Simulation summary

Formula; Symmetry; Theory; Result
La3GeTe2; No. 164; rMS-RPBEl; unit cell volume (Z = 1) 199.0 Å³
kesterite-type CZTSe; -; DFT (r2SCAN); unit cell volume (Z = 2) 369.8 Å³
Ti2VSi2Ge; No. 65; DFT (r2SCAN); "unit cell volume 171.5 Å³; number of atoms in the cell 12"
yttrium borate (YBO3); No. 14; r²SCAN+rVV10; "unit cell volume 470.4 Å³; number of formula units Z 8"
ruthenium monophosphide (RuP); No. 198; DFT (r2SCAN); unit cell volume (8 atoms) 115.7 Å³
rock-salt ScS; Fm-3m; DFT (PBEsol); "unit cell volume 136.3 Å³; number of formula units Z 4"
Sc6Bi5Te; No. 12; DFT (r2SCAN); "unit cell volume 644.6 Å³; number of formula units Z 2"
ordered W0.75Mo0.25; No. 123; DFT (PBEsol); unit cell volume (4 atoms) 62.53 Å³
CaMg2H6; No. 123; hybrid DFT (HSE06); unit cell volume (9 atoms) 106.2 Å³
RbZn4As3; No. 123; PET-OMAD-S (machine-learned potential); unit cell volume (8 atoms) 173.9 Å³
Ac2BiO2; No. 64; DFT (r2SCAN); unit cell volume (40 atoms) 1052 Å³
FePd8; No. 139; DFT (r2SCAN); "unit cell volume 264.2 Å³; number of atoms in the cell 18"
LuLi; No. 221; DFT (PBEsol); "unit cell volume 45.91 Å³; number of formula units Z 1"
MgZrPtAg; No. 216; EAM (force field); "unit cell volume (Z = 4) 298.3 Å³; volume per atom 18.64 Å³"
lithium molybdate(IV) (Li2MoO3); No. 2; r²SCAN+U; unit cell volume (Z = 2) 112.6 Å³
Ac2Hg2Sn3; No. 65; DFT (r2SCAN); "unit cell volume 853.2 Å³; number of atoms in the cell 28; volume per atom 30.47 Å³"
silver hexafluorotitanate (Ag2TiF6); No. 162; DFT (r2SCAN); "unit cell volume 129.7 Å³; number of atoms in the cell 9"
Cs4Y3USe8; No. 166; r²SCAN+rVV10; unit cell volume (hexagonal axes, Z = 3) 1560 Å³
Y2CuGa; No. 225; r²SCAN+SOC; unit cell volume (16 atoms) 351.6 Å³
Ga2AlPAs2; No. 156; r²SCAN+D3(BJ); "unit cell volume 130.1 Å³; number of atoms in the cell 6"
zinc-blende cadmium selenide; No. 216; OFR2; "unit cell volume 226.0 Å³; number of atoms in the cell 8"
MgYAuGa; No. 216; DFT-LDA; unit cell volume (Z = 4) 306.8 Å³
AgAuAl; No. 63; DFT (r2SCAN); "unit cell volume 195.9 Å³; number of atoms in the cell 12"
PtSnTe; No. 29; r²SCAN+rVV10; unit cell volume (12 atoms) 276.7 Å³